Calculations on Sc3Cu2Hg4 (space group #174) with r2SCAN meta-GGA yield a volume of the unit cell of 171.4 Å³ and a number of atoms in the cell of 9.
With r2SCAN+U+rVV10, we obtain for Mn4AsCl5 (space group #12) a volume of the conventional unit cell of 435.8 Å³, a number of atoms in the cell of 20 and a volume per atom of 21.79 Å³.
Calculations on Ag2WS4 (space group #121) with DFT-LDA yield a unit cell volume (Z = 2) of 302.7 Å³ and a volume per atom of 21.62 Å³.
Calculations on ScCu2Si2 (space group #69) with HSE06 hybrid DFT yield a cell volume V of 293.4 Å³, a number of formula units Z of 4 and a volume per atom of 14.67 Å³.
Calculations on Y3MgZn4 (space group #123) with r2SCAN meta-GGA yield a volume of the unit cell of 170.7 Å³ and a number of formula units Z of 1.
With optB86b-vdW, we obtain for hexagonal GeSb4Te7 a unit-cell volume of 379.8 Å³ and a number of formula units Z of 1.
Calculations on In2Ga4P3Sb3 (space group #156) with PET-OMAD-S (machine-learned potential) yield a unit cell volume (Z = 1) of 310.8 Å³.
Calculations on PtNi3Si4 (space group Pm) with DFT (PBEsol) yield a cell volume V (Z = 2) of 202.0 Å³.
With GFN1-xTB (tight binding), we obtain for CuPt-ordered InGaP2 (space group R3m) a unit-cell volume (hexagonal axes) of 289.4 Å³ and a number of formula units Z of 3.
Calculations on L12 Pt3In with r2SCAN meta-GGA yield a unit cell volume of 64.69 Å³ and a number of formula units Z of 1.
With optB88-vdW, we obtain for ordered In0.75Al0.25P (space group #160) a cell volume (hexagonal axes) of 604.7 Å³ and a number of atoms in the cell of 24.
With PW91, we obtain for CrTiCO (space group Cm) a conventional cell volume (8 atoms) of 77.55 Å³.
With r2SCAN+D4, we obtain for Cs2SiS3 (space group #12) a volume of the unit cell of 794.7 Å³ and a number of atoms in the cell of 24.
With r2SCAN meta-GGA, we obtain for Ti2TaVN6 (space group #17) a unit cell volume of 1962 Å³ and a number of formula units Z of 16.
Calculations on La2Hf2O5Se2 (space group I4/mmm) with MACE-MPA-0 (machine-learned potential) yield a cell volume V (Z = 2) of 415.4 Å³ and a volume per atom of 18.88 Å³.
Calculations on CdTe (space group #136) with HSE06 hybrid DFT yield a unit cell volume (8 atoms) of 298.1 Å³ and a volume per atom of 37.26 Å³.